Calculated properties

compound & symmetry & case & theory & result \\
\hline
FePdB2 & Amm2 & +1.2% isotropic strain within the (001) plane & PET-OMat-S (machine-learned potential) & energy relative to the unstrained structure 2.038 meV atom⁻¹; average in-plane stress (tensile positive) 2.775 GPa \\
ordered Mg0.5Zn0.5O & P-4m2 & +2% isotropic strain within the (100) plane & rigid-ion Morse (force field) & energy relative to the unstrained structure 6.194 meV atom⁻¹; average in-plane stress (tensile positive) 4.220 GPa \\
CsAg2In2As3 & P-4m2 & +1.5% isotropic strain within the (001) plane & SevenNet-0 (machine-learned potential) & energy relative to the unstrained structure 1.306 meV atom⁻¹; average in-plane stress (tensile positive) 0.496 GPa \\
ordered Mg2Si0.5Ge0.5 & P4/mmm & uniaxially strained by -1.5% along [100] & DFT (PBE) & energy relative to the unstrained structure 1.610 meV atom⁻¹; uniaxial stress σ (positive in tension) -1.535 GPa \\
CdTe & - & +1% isotropic strain within the (001) plane & DFT (PBEsol) & energy relative to the unstrained structure 0.685 meV atom⁻¹; average in-plane stress (tensile positive) 0.392 GPa \\
ordered In0.5Al0.5N & P3m1 & uniaxially strained by -1.5% along [0001] & DFT (PBEsol) & energy relative to the unstrained structure 2.369 meV atom⁻¹; uniaxial stress σ (positive in tension) -3.701 GPa \\
B2NP & Cm & under uniaxial strain of +1.5% in the [010] direction, other dimensions fixed & DFT-LDA & energy relative to the unstrained structure 3.473 meV atom⁻¹; uniaxial stress σ (positive in tension) 7.839 GPa \\
Sr2ZnN2 & I4/mmm & +2.25% isotropic strain within the (001) plane & PET-MAD-S 1.6 (machine-learned potential) & energy relative to the unstrained structure 7.900 meV atom⁻¹; average in-plane stress (tensile positive) 2.812 GPa \\
ordered Sn0.5Ge0.25Si0.25 & P-4m2 & +3.6% isotropic strain within the (001) plane & SevenNet-l3i5 (machine-learned potential) & energy relative to the unstrained structure 16.60 meV atom⁻¹; average in-plane stress (tensile positive) 2.553 GPa \\
SnSi5 & I-4m2 & +1.5% isotropic strain within the (001) plane & DFT (PBEsol) & energy relative to the unstrained structure 4.225 meV atom⁻¹; average in-plane stress (tensile positive) 2.040 GPa \\
NaCl-type CaSe & - & -1.2% isotropic strain within the (001) plane & SevenNet-0 (machine-learned potential) & energy relative to the unstrained structure 2.424 meV atom⁻¹; average in-plane stress (tensile positive) -1.261 GPa \\
O3-NaRhO2 & - & +1% isotropic strain within the (0001) plane & PET-MAD-S 1.6 (machine-learned potential) & energy relative to the unstrained structure 1.708 meV atom⁻¹; average in-plane stress (tensile positive) 2.538 GPa \\